Calculated properties

monoclinic zirconium titanium sulfide (ZrTiS<sub>6</sub>) (Pm) | r2SCAN+rVV10 | shortest interlayer contact: 3.62 angstrom